DFT results

Q: What does r²SCAN+rVV10 give for non-crystalline silicon zirconium oxynitride (Si₀.₇₅Zr₀.₂₅O₁.₆₀₇N₀.₂₆₂) (remark: a learned potential made the glass)?
A: The amorphous limit of thermal conductivity (Cahill–Pohl) at room temperature is 1.1 W m⁻¹ K⁻¹, the κ_min (Cahill-Pohl, high-T limit) is 1.3 W m⁻¹ K⁻¹, the longitudinal speed of sound is 6.05 km/s and the shear-wave velocity VS is 3.47 km/s.

Q: What does r²SCAN+rVV10 give for non-crystalline In-Ga-O (cation ratio In:Ga = 79:21) (remark: a learned potential made the glass)?
A: The amorphous limit of thermal conductivity (Cahill–Pohl) at room temperature is 0.90 W m⁻¹ K⁻¹, the κ_min (Cahill-Pohl, high-T limit) is 1.0 W m⁻¹ K⁻¹, the longitudinal speed of sound is 4.93 km/s and the shear-wave velocity VS is 2.48 km/s.

Task: estimate the r²SCAN+rVV10 result for non-crystalline Se₀.₅₅Ge₀.₂₅Te₀.₂ (remark: a learned potential made the glass; its conductivities tend to be high).
Answer: amorphous limit of thermal conductivity (Cahill–Pohl) at room temperature 0.24 W m⁻¹ K⁻¹, κ_min (Cahill-Pohl, high-T limit) 0.24 W m⁻¹ K⁻¹, longitudinal speed of sound 2.11 km/s and shear-wave velocity VS 1.15 km/s

Q: What does r²SCAN+rVV10 give for non-crystalline B₀.₅₆Si₀.₂₂H₀.₁₄O₀.₀₈ (ρ = 1.694 g/cm³) (remark: a learned potential made the glass)?
A: The amorphous limit of thermal conductivity (Cahill–Pohl) at room temperature is 1.3 W m⁻¹ K⁻¹, the κ_min (Cahill-Pohl, high-T limit) is 1.6 W m⁻¹ K⁻¹, the longitudinal speed of sound is 7.17 km/s and the shear-wave velocity VS is 4.42 km/s.

Task: estimate the r²SCAN+rVV10 result for non-crystalline SiH (atomic ratio Si:H = 73:27, ρ = 1.958 g/cm³) (remark: a learned potential made the glass).
Answer: amorphous limit of thermal conductivity (Cahill–Pohl) at room temperature 0.99 W m⁻¹ K⁻¹, κ_min (Cahill-Pohl, high-T limit) 1.1 W m⁻¹ K⁻¹, longitudinal speed of sound 6.46 km/s and shear-wave velocity VS 3.76 km/s

Task: estimate the r²SCAN+rVV10 result for non-crystalline Hf₀.₅₄Ti₀.₂₂Ta₀.₁₃Zr₀.₁₁Ox (remark: a learned potential made the glass).
Answer: amorphous limit of thermal conductivity (Cahill–Pohl) at room temperature 0.96 W m⁻¹ K⁻¹, κ_min (Cahill-Pohl, high-T limit) 1.1 W m⁻¹ K⁻¹, longitudinal speed of sound 5.03 km/s and shear-wave velocity VS 2.59 km/s

Q: What does r²SCAN+rVV10 give for non-crystalline Hf₀.₅₉La₀.₄₁Ox (remark: a learned potential made the glass)?
A: The amorphous limit of thermal conductivity (Cahill–Pohl) at room temperature is 0.79 W m⁻¹ K⁻¹, the κ_min (Cahill-Pohl, high-T limit) is 0.85 W m⁻¹ K⁻¹, the longitudinal speed of sound is 4.43 km/s and the shear-wave velocity VS is 2.27 km/s.

Task: estimate the r²SCAN+rVV10 result for non-crystalline Zr₀.₅₈Al₀.₄₂Ox (remark: a learned potential made the glass).
Answer: amorphous limit of thermal conductivity (Cahill–Pohl) at room temperature 1.2 W m⁻¹ K⁻¹, κ_min (Cahill-Pohl, high-T limit) 1.4 W m⁻¹ K⁻¹, longitudinal speed of sound 6.43 km/s and shear-wave velocity VS 3.47 km/s